Calculated properties

Calculations on trigonal Mo₂Tc₅Ge₂ [P3m1] with r2SCAN meta-GGA yield a unit-cell volume (9 atoms) of 129.5 Å³.
Calculations on MgHg3SSe2Te [Cm] with SevenNet-l3i5+D3(BJ) (machine-learned potential) yield a unit cell volume (16 atoms) of 464.9 Å³ and a volume per atom of 29.05 Å³.